Simulation summary

Compound, Space group, System, Method, Remark, Result
C11H15FN2O5, No. 5, -, r²SCAN+rVV10, -, E_above_hull 236 meV/atom; atomization energy per atom 4.68 eV/atom; density 1.52 g/cm3
La3Ir0.75Nb0.25O7, No. 63, random-alloy phase, HSE06 hybrid DFT, -, calculated bandgap energy 1.75 eV
Cu1 Ga1 Hf2, No. 225, -, DFT (PBEsol), doubtful, mean Fermi velocity ⟨vF⟩ 3.024 10⁵ m/s
fergusonite LuNbO4, C2/c, at 600 K, r2SCAN meta-GGA, -, cubic force at classical thermal amplitudes (% of harmonic) 20; 4ph percentage of the scattering rate of heat-carrying modes 13; 100 × κC/(κP + κC) 23
Nb2 Pd1 Zr2, No. 139, -, r2SCAN meta-GGA, -, mean Bader effective charge QB of Zr 1.10 e; mean Bader effective charge QB of Nb -0.33 e; mean Bader effective charge QB of Pd -1.52 e
Co1 Ir1 Mn1 Ta1, No. 47, -, r2SCAN meta-GGA, -, "ωp 4.37 eV; vF,rms 4.94 ×10⁵ m/s; ρ0λ product 13.6 ×10⁻¹⁶ Ω m²; minimum unscreened plasma frequency 3.66 eV; ωp,max 5.03 eV; ρ × λ (best axis) 10.5 ×10⁻¹⁶ Ω m²"
AgGa4S7, Pmn21, -, r²SCAN+rVV10 shifted to the HSE06 gap, -, refractive index n (λ → ∞) 4.12; ε∞ 17.0; long-wavelength birefringence 3.603; birefringence Δn at 589 nm 1.524; photon energy hν at the 1 per micron onset of direct absorption 0.51 eV; calculated offset of the absorption onset above the band gap 0.00 eV
Ag2 Au8 Mn1, No. 12, -, r2SCAN meta-GGA, -, mean Bader effective charge QB of Mn 1.11 e; mean Bader effective charge QB of Ag 0.25 e; mean Bader effective charge QB of Au -0.20 e
Ba2 Sr1 Zn3, No. 123, -, r2SCAN meta-GGA, -, small-sphere absorption in water over the 400–700 nm range 39 μm²/μm³; small-sphere absorption in water over the 700–1350 nm range 7.2 μm²/μm³
Co1 Mn2, No. 12, -, r2SCAN meta-GGA, -, modulus of elasticity in shear 65.8 GPa; elastic modulus (E) 166 GPa; Poisson's ratio 0.26; density 7.44 g/cm3; B 115 GPa; A^U 4.1
As2 O3, No. 4, -, r²SCAN+rVV10, -, second-order elastic constant C11 59.1 GPa; second-order elastic constant C12 16.1 GPa; second-order elastic constant C13 17.6 GPa; second-order elastic constant C22 51.9 GPa; second-order elastic constant C23 4.6 GPa; second-order elastic constant C33 22.4 GPa
1L SnS contacted by Ti(10-11), -, -, r²SCAN+rVV10, the sheet didn't stay whole, work of adhesion W_adh for rigid separation 5.13 J/m2; contact work function 4.15 eV; shift of the vacuum level caused by the 2D overlayer 0.218 eV
suzukiite (BaVSi2O7), -, -, r²SCAN+U, -, root mean square displacement (RMSD) of Ba along the crystallographic a axis at 298 K 0.075 Å; root-mean-square displacement of barium atoms along b at 298 K 0.089 Å; √⟨u_c²⟩ of Ba at 298 K 0.072 Å; root mean square displacement (RMSD) of V along the crystallographic a axis at 298 K 0.061 Å; root-mean-square displacement of vanadium atoms along b at 298 K 0.081 Å; √⟨u_c²⟩ of V at 298 K 0.063 Å
O3 Sb1 Tl1, No. 182, -, r²SCAN+rVV10, -, interlayer sliding barrier 5.59 meV/Å^2; barrier height for layer gliding (at the higher-barrier gap where there are two) 5.59 meV/Å^2
Ge3 In1 Pd4 Sr2, No. 115, -, r2SCAN meta-GGA, -, minimum Pd–Ge interatomic distance 2.50 Å; minimum Pd–In interatomic distance 2.68 Å; minimum Sr–Pd interatomic distance 3.34 Å
Ba2Cu2O3, C2/m, -, r²SCANh, -, net magnetization 0.00 Bohr magnetons per atom
As2 O7 V2, No. 109, -, r²SCAN+U, -, maximum altermagnetic splitting ΔE_max 0.02 eV; average altermagnetic spin splitting 0.007 eV; energy of the lowest non-altermagnetic order relative to the lowest altermagnetic order 2.2 meV per magnetic atom
RuO2(101) with a CuPd(110) overlayer, -, -, r²SCAN+rVV10, -, work of separation 1.90 J/m2; work of adhesion (limited to the metal's work of cohesion) 1.90 J/m2; contact angle θ 92 degrees; interfacial spacing d 1.71 Å
Si1 Ta1 Zr1, No. 139, shear strain of +4.5% between the [001] and [100] directions, HSE06 hybrid DFT, -, lowest zone-center optical phonon frequency (negative if imaginary) 132.9 1/cm
BaAl2Si3O4N4, Cmc21, -, r2SCAN meta-GGA, -, ⟨V_Bader⟩(Ba) 26.7 Å^3; ⟨V_Bader⟩(Al) 3.5 Å^3; ⟨V_Bader⟩(Si) 3.1 Å^3; ⟨V_Bader⟩(O) 17.0 Å^3; ⟨V_Bader⟩(N) 17.8 Å^3
La1 Mg1 O6 Sr1 Ta1, No. 4, carriers: electrons, "HSE06 with spin-orbit coupling where it matters, over all directions", -, electron effective mass 2.22 m_e
Mo1 N6 Sc5, No. 12, -, HSE06 hybrid DFT, -, "minimum electron effective mass m*e,min over all directions 0.20 m_e; largest eigenvalue of the electron effective-mass tensor 0.54 m_e; electron DOS mass mde 0.45 m_e; Nc at room temperature 7.5e+18 cm^-3; hole eff. mass 1.5 m_e; hole effective mass along the lightest direction 1.1 m_e"
Au1 Ga1 Ir1 La2, No. 11, -, r2SCAN meta-GGA, -, ε1 at 633 nm 0.59; imaginary part of the relative permittivity at 633 nm 18
double perovskite Ca2MgWO6, -, Mg(W) defect, HSE06 hybrid DFT, -, (3−/−) CTL above the VBM 2.12 eV; (3−/−) CTL below the CBM 2.73 eV; (4−/3−) CTL above the VBM 2.59 eV; (4−/3−) CTL below the CBM 2.26 eV